With r2SCAN, we obtain for an Ag16Ga8B8Se31S(1 0 0) slab [P1, triclinic] an E_surf of 0.3 J m⁻². With HSE06, we obtain for BaScGeF [P4/nmm, tetragonal] a calculated minimum direct energy gap of 1.408 eV, an arithmetic mean of the Voigt and Reuss shear moduli of 23.82 GPa, a Young's modulus E in the Hill approximation of 60.21 GPa, a single-crystal elastic constant C11 of 92.66 GPa, a single-crystal elastic constant C12 of 20.23 GPa and a single-crystal elastic constant C13 of 29.82 GPa. Calculations on Cs2Na2HfTe4 [C222, orthorhombic] with rev-vdW-DF2 yield a hole effective mass (harmonic mean over directions) of 0.865 m_e. With r2SCAN, we obtain for the (131) surface of Fe5B6 [Cmmm] (ending in B over Fe2B2) a change in distance of the outermost B atoms from the slab midplane on relaxation of 0.00 Å. Calculations on TaNiB [Pnma, orthorhombic] with r2SCAN yield an orbital-resolved DOS at E_F for Ta 5d (eV⁻¹ per Ta atom) of 0.11, an orbital-resolved DOS at E_F for Ni 3d (eV⁻¹ per Ni atom) of 0.080 and an orbital-resolved DOS at E_F for B 2p (eV⁻¹ per B atom) of 0.036. With r2SCAN+rVV10 and r2SCAN, we obtain for Sr2ZnAs2 [Ibam, orthorhombic] a conduction-band Fröhlich electron–phonon coupling constant of 1.13, a binding energy of the electron polaron of 28 meV, a polaron mass for electrons of 0.74 m_e, an α_h of 1.03, an E_bind of the hole polaron of 25 meV and a mean energy of the longitudinal polar phonons of 24 meV. Calculations on Pr5Ir4Sn10 [P4/mbm] with r2SCAN yield an orbital-resolved DOS at E_F for Pr 5d (eV⁻¹ per Pr atom) of 0.57, an orbital-resolved DOS at E_F for Ir 5d (eV⁻¹ per Ir atom) of 0.44, an orbital-resolved DOS at E_F for Sn 5s (eV⁻¹ per Sn atom) of 0.034 and an orbital-resolved DOS at E_F for Sn 5p (eV⁻¹ per Sn atom) of 0.26. With r2SCAN+U, we obtain for La2ZnMnO6 [R-3, rhombohedral] a V_zz(La) of 8.47 ×10²¹ V/m², a η_Q(La) of 0.00, a size of the La NMR quadrupolar coupling C_Q of 42.2 MHz, a highest zero-field quadrupole resonance frequency of the La nuclei of 9.04 MHz, a V_zz(Zn) of 0.89 ×10²¹ V/m² and a η_Q(Zn) of 0.00.